First-principles data

We ran r2SCAN meta-GGA on BaRhGa₃ (space group Imma, #74) and found that its energy above hull (E_hull) is 30 meV/atom, its cohesive energy is 3.81 eV atom⁻¹, its electronic DOS g(E_F) is 0.33 per eV per atom, its unrenormalised electronic heat capacity coefficient is 3.95 mJ/(mol K²) and its crystal density is 6.75 g/cm^3.